When Zr4RuGa in P4/mcc is calculated with DFT-PBEsol, the density of states N(E) averaged over approximately EF ± 0.4 eV is 1.177 states/eV per atom.
When a substitutional phosphorus impurity at the arsenic site (P_As) in In4N2AsSb in Pmm2 (1 out of 4) is calculated with DFT (r2SCAN), the density of states N(E) averaged over approximately EF ± 0.4 eV is 0.175 states/eV per atom.
We ran rev-vdW-DF2 on a neutral gold vacancy defect (Vac_Au) in Mg3Au2Zn2 in Cmmm (28 atoms/cell) and found that its density of states N(E) averaged over approximately EF ± 0.4 eV is 0.277 states/eV per atom.
We ran r2SCAN+SOC on neutral silicon on the copper site (Si_Cu) in Rh2CuSi in P4/mmm (32 atoms/cell) and found that its density of states N(E) averaged over approximately EF ± 0.4 eV is 0.313 states/eV per atom.
When a neutral palladium vacancy defect (Vac_Pd) in Mg3YPd4 in P4/mmm (32 atoms/cell) is calculated with hybrid DFT (HSE06), the density of states N(E) averaged over approximately EF ± 0.4 eV is 0.316 states/eV per atom.
When Cr3Mo3Si2 in R-3 is calculated with optPBE-vdW, the density of states N(E) averaged over approximately EF ± 0.4 eV is 0.634 states/eV per atom.
When Ti3Co2IrAl6 in Cmmm is calculated with WC, the density of states N(E) averaged over approximately EF ± 0.4 eV is 0.712 states/eV per atom.
We ran r2SCAN-L on A15 Mo3Al and found that its density of states N(E) averaged over approximately EF ± 0.4 eV is 0.455 states/eV per atom.
When Cu3AsTe4 in Pmn21 is calculated with BEEF-vdW, the density of states N(E) averaged over approximately EF ± 0.4 eV is 0.444 states/eV per atom.
When the neutral hydrogen interstitial (H_i) in Ca2InGaN2 in P4mm (24 atoms/cell) is calculated with hybrid DFT (HSE06) (remark: doubtful), the density of states N(E) averaged over approximately EF ± 0.4 eV is 0.075 states/eV per atom.
We ran hybrid DFT (HSE06) on Zn2SbFe3O8 in R-3m and found that its density of states N(E) averaged over approximately EF ± 0.4 eV is 0.203 states/eV per atom, its spin polarization around the Fermi energy is -100 % and its maximum local spin moment is 3.811 Bohr magnetons.
When BaSi (barium monosilicide) in Pnma is calculated with hybrid DFT (HSE06), the density of states N(E) averaged over approximately EF ± 0.4 eV is 0.229 states/eV per atom.
When Ge substituting for Ga (site 3 of 3) in Ba2Pt3PdGa4 in C222 (1 in 12) is calculated with DFT-PBEsol, the density of states N(E) averaged over approximately EF ± 0.4 eV is 0.545 states/eV per atom.
We ran r2SCAN+rVV10 on a substitutional manganese impurity at the niobium site (Mn_Nb) (12-fold site) in Nb3B2 in P4/mbm (dopant: Mn, 8.33%) and found that its density of states N(E) averaged over approximately EF ± 0.4 eV is 0.324 states/eV per atom.
When a substitutional gallium impurity at the cobalt site (Ga_Co) in CoSn2 (cobalt distannide) in I4/mcm (1 out of 8) is calculated with hybrid DFT (HSE06), the density of states N(E) averaged over approximately EF ± 0.4 eV is 0.373 states/eV per atom.
When a neutral barium vacancy defect (Vac_Ba) (next to 9 Ba, 1 In and 3 Mg) in Ba6Mg2In in Fmmm (27 atoms/cell) is calculated with hybrid DFT (HSE06), the density of states N(E) averaged over approximately EF ± 0.4 eV is 0.913 states/eV per atom.
When In3Al5N7P in P3m1 is calculated with BEEF-vdW, the density of states N(E) averaged over approximately EF ± 0.4 eV is 0.123 states/eV per atom.
We ran r2SCAN+SOC on Ba2SnBiO6 in Fm-3m and found that its density of states N(E) averaged over approximately EF ± 0.4 eV is 0.102 states/eV per atom.
We ran GAM on Zr2Ti3MoC6 in P4/mmm and found that its density of states N(E) averaged over approximately EF ± 0.4 eV is 0.342 states/eV per atom.
When a neutral yttrium vacancy defect (Vac_Y) (next to 3 Al, 1 Ga and 7 Y) in Y8GaAl2 in P-1 (33 atoms/cell) is calculated with mBEEF, the density of states N(E) averaged over approximately EF ± 0.4 eV is 0.957 states/eV per atom.
When a substitutional nitrogen impurity at the oxygen site (N_O) (site 1 of 2) in paramelaconite (Cu4O3) (dopant: N, 16.7%) is calculated with hybrid DFT (HSE06), the density of states N(E) averaged over approximately EF ± 0.4 eV is 0.131 states/eV per atom, the spin polarization around the Fermi energy is 96.89 %, the net spin magnetisation per cell is 3 Bohr magnetons and the maximum local spin moment is 0.599 Bohr magnetons.
We ran DFT (r2SCAN) on FeNi2Co9N3 in P-3m1 and found that its density of states N(E) averaged over approximately EF ± 0.4 eV is 0.879 states/eV per atom, its spin polarization around the Fermi energy is -79.59 % and its maximum local spin moment is 3.209 Bohr magnetons.
We ran DFT-PBEsol on Zr2W3TiC6 in P4mm (+2% biaxial strain in the (100) plane, other dimensions held) and found that its density of states N(E) averaged over approximately EF ± 0.4 eV is 0.384 states/eV per atom, its energy relative to the unstrained structure is 18.10 meV/atom and its direction-averaged in-plane stress σip (positive for tension) is 13.01 GPa.
We ran TM on RhAl (rhodium aluminide) in R-3m and found that its density of states N(E) averaged over approximately EF ± 0.4 eV is 0.338 states/eV per atom.
When L12 Pt3Sn is calculated with vdW-DF3-opt2, the density of states N(E) averaged over approximately EF ± 0.4 eV is 0.340 states/eV per atom.
We ran DFT-PBEsol on Pt8Pd3Au in C2/m and found that its density of states N(E) averaged over approximately EF ± 0.4 eV is 1.448 states/eV per atom, its Voigt–Reuss–Hill shear modulus is 65.54 GPa, its Young's modulus (Voigt–Reuss–Hill average) is 181.2 GPa, its frequency of the highest optical mode at Γ in the computed cell is 215.8 1/cm, its ΔE_mix vs. I4/mmm Pt2Pd and I4/mmm Pt2Au is -1.260 meV/atom and its Poisson's ratio (Voigt–Reuss–Hill average) is 0.382.
We ran hybrid DFT (HSE06) on Ta5TiFe2 in P-4m2 and found that its density of states N(E) averaged over approximately EF ± 0.4 eV is 0.618 states/eV per atom.
We ran r2SCAN+SOC on Cu2HgPbTe4 in I-42m and found that its density of states N(E) averaged over approximately EF ± 0.4 eV is 0.309 states/eV per atom.
When a neutral manganese vacancy defect (Vac_Mn) in Cr5MnSi2 in P-4m2 (32 atoms/cell) is calculated with optB88-vdW, the density of states N(E) averaged over approximately EF ± 0.4 eV is 0.799 states/eV per atom.
We ran TM on Ba2SrAl2SnO9 in P-3m1 (ε_biax = +2.25% in the (0001) plane, all other strains zero) and found that its density of states N(E) averaged over approximately EF ± 0.4 eV is 0.707 states/eV per atom.
We ran MS1 on a substitutional copper impurity at the cobalt site (Cu_Co) (site 2 of 2) in Co3NiAl4 in P4/mmm (1 out of 12) (remark: doubtful) and found that its density of states N(E) averaged over approximately EF ± 0.4 eV is 0.329 states/eV per atom, its spin polarization around the Fermi energy is 5.84 %, its net spin magnetisation per cell is 3.942 Bohr magnetons and its maximum local spin moment is 1.043 Bohr magnetons.
We ran DFT (r2SCAN) on YNbSe4 in C2/c (under biaxial strain of -2% in the (010) plane) and found that its density of states N(E) averaged over approximately EF ± 0.4 eV is 0.083 states/eV per atom, its energy relative to the unstrained structure is 8.437 meV/atom and its direction-averaged in-plane stress σip (positive for tension) is -2.735 GPa.